We ran r2SCAN+rVV10 on Cs2Pb2Te3 in I2_13 and found that its unit cell volume (28 atoms) is 1507 Å³ and its volume per atom is 53.82 Å³. We ran DFT-r2SCAN on NdO2 in C2/m and found that its unit cell volume (12 atoms) is 171.8 Å³. We ran DFT-PBEsol on AlB2-type MnB2 (remark: not the ground state) and found that its unit cell volume is 21.98 Å³ and its number of atoms in the cell is 3. When LaGaOSe2 in Pbcm is calculated with r2SCAN+D3(BJ)-ATM, the unit cell volume (20 atoms) is 403.2 Å³.